Crystal; Symmetry; Case; Method; Result
YCrPaO₆; #149; -; r2SCAN meta-GGA; calculated electronic band gap 0.37 eV
2H-WSe2; P63/mmc; vacancy of W next to interstitial H; HSE06 hybrid DFT; "E_bind ((v_W-Hᵢ)⁺¹ from v_W⁰ + Hᵢ⁺¹, energy released on pairing) 0.59 eV; E_bind ((v_W-Hᵢ)⁰ from v_W⁻¹ + Hᵢ⁺¹, energy released on pairing) 1.03 eV; E_bind ((v_W-Hᵢ)⁻¹ from v_W⁻² + Hᵢ⁺¹, energy released on pairing) 1.58 eV; E_bind ((v_W-Hᵢ)⁻² from v_W⁻² + Hᵢ⁰, energy released on pairing) 1.79 eV"
VSiP; #129; on the lattice of TaSiP; DFT (PBEsol); compression modulus 95 GPa
PbHgNpCl₆; #163; -; r2SCAN+rVV10; "conduction-band density-of-states effective mass 18 m_0; effective DOS Nc (T = 300 K) 2e+21 cm^-3; splitting between the lowest CB and the next like-spin CB 0.00 eV; E_CBM(opposite spin) − E_CBM 0.54 eV; effective mass of a hole (m*h) 5.6 m_0; DOS effective mass m*_DOS (holes) 2.8 m_0"